Simulation summary

[r2SCAN] Hf2ZrIr2CuAl3 (#38): volume of the conventional unit cell (18 atoms) = 302.9 Å³, volume per atom = 16.83 Å³
[r2SCAN] Ru11Rh (#25): volume of the conventional unit cell = 162.1 Å³, number of formula units Z = 1, volume per atom = 13.50 Å³